compound  space group  functional  remark  result
Sr₄Bi₆O₁₉  #197  r2SCAN  -  volume of the unit cell (Z = 2) 917.6 Å³
SrGa₂Se₄  #97  r2SCAN+rVV10  -  volume of the unit cell 369.9 Å³; number of atoms in the cell 14
WMo2VTe8  Pmm2  LDA  -  volume of the unit cell (12 atoms) 279.5 Å³; volume per atom 23.29 Å³
Ni₃S₂  #155  MS2  -  volume of the unit cell (hexagonal axes) 195.3 Å³; number of atoms in the cell 15
Tm₄SnSe₃  #139  r2SCAN  -  volume of the unit cell (16 atoms) 388.3 Å³
Yb₃Cu₃(TeO₃)₄Cl₆  #13  r2SCAN+rVV10  -  volume of the unit cell 923.4 Å³; number of formula units Z 2
CeCoGe₃  #42  SevenNet-l3i5 (machine-learned potential)  -  volume of the unit cell (Z = 4) 364.8 Å³
HgInTeI  P3m1  rVV10  -  volume of the unit cell 150.9 Å³; number of atoms in the cell 4; volume per atom 37.73 Å³
Au₆AlP₃  #147  r2SCAN+rVV10  -  volume of the unit cell (Z = 2) 375.8 Å³
LaAg₂SnSi  #107  r2SCAN  -  volume of the unit cell 221.4 Å³; number of formula units Z 2
Bi5CuS8  C2  r2SCAN  -  volume of the unit cell 693.3 Å³; number of atoms in the cell 28
MnP-type PtSi  -  HSE06  -  volume of the unit cell 119.3 Å³; number of atoms in the cell 8
TlPbTa₃O₇(TeO₃)F₂  #19  r2SCAN  -  volume of the unit cell 1138 Å³; number of atoms in the cell 72; volume per atom 15.80 Å³
NaLa₄Pd₁₅  #123  r2SCAN  -  volume of the unit cell 720.4 Å³; number of formula units Z 2
CaAlF6  Fm-3m  PBEsol  -  volume of the unit cell (Z = 4) 525.7 Å³
BaSi2O5  Pnma  B3LYP  -  volume of the unit cell (32 atoms) 502.4 Å³
ScHfPd4Pt2  P-4m2  r2SCAN  -  volume of the unit cell (Z = 1) 126.5 Å³
FeRu₂Al₃  #123  r2SCAN  -  volume of the unit cell 79.20 Å³; number of formula units Z 1; volume per atom 13.20 Å³
K₃Ca₂SnCl₉  #164  r2SCAN+rVV10  -  volume of the unit cell 471.9 Å³; number of atoms in the cell 15; volume per atom 31.46 Å³
TaNb₂Cu₆In₃  #65  r2SCAN+D3(BJ)+SOC  -  volume of the unit cell 366.1 Å³; number of atoms in the cell 24
MnNiTi₂O₆  #146  PBEsol+U  not the ground state  volume of the unit cell (hexagonal axes, 30 atoms) 314.9 Å³
ThMn₂AlGe  #107  r2SCAN  -  volume of the unit cell (Z = 2) 193.1 Å³; volume per atom 19.31 Å³
La3Sc(BO3)4  P-1  r2SCAN  -  volume of the unit cell (40 atoms) 496.0 Å³
In6P2AsSb3  P3m1  PBEsol  -  volume of the unit cell 364.0 Å³; number of atoms in the cell 12
zinc-blende GaP  F-43m  PET-OMAD-S+D3(BJ) (machine-learned potential)  -  volume of the unit cell 156.4 Å³; number of atoms in the cell 8; volume per atom 19.55 Å³
Ga₂TeSe  #164  PBE+D3(BJ)  -  volume of the unit cell 436.2 Å³; number of formula units Z 4
hexagonal-diamond Ge  P63/mmc  PBEsol  -  volume of the unit cell (4 atoms) 91.77 Å³
PdNi6  R-3m  r2SCAN  -  volume of the unit cell (hexagonal axes) 238.0 Å³; number of formula units Z 3
zinc-blende BeSe  F-43m  PBEsol  -  volume of the unit cell (Z = 4) 134.9 Å³; volume per atom 16.87 Å³
Cu₄Mn₃O₈  #12  PBE  -  volume of the unit cell (Z = 2) 332.1 Å³; volume per atom 11.07 Å³
YPdIn₃  #62  r2SCAN  -  volume of the unit cell 458.2 Å³; number of atoms in the cell 20
Li₂PdH₄  #139  MACE-MPA-0+D3(BJ) (machine-learned potential)  -  volume of the unit cell 125.4 Å³; number of formula units Z 2